{"formula": "CaMnN4Ta2", "sg": "No. 63", "xc": "r²SCAN", "magnetic moment [μB/formula unit]": 0.00}
{"formula": "GdAl3", "sg": "Pm-3m", "xc": "r²SCAN", "magnetic moment [μB per formula unit]": 0.00}
{"formula": "C6Ta5V", "sg": "No. 12", "xc": "r²SCAN", "total spin moment [μB/formula unit]": 0.00}
{"formula": "Ba2F5MnO", "sg": "No. 65", "xc": "r²SCAN+U", "remark": "the magnetic order is undecided", "total magnetic moment [μB/formula unit]": 4.00}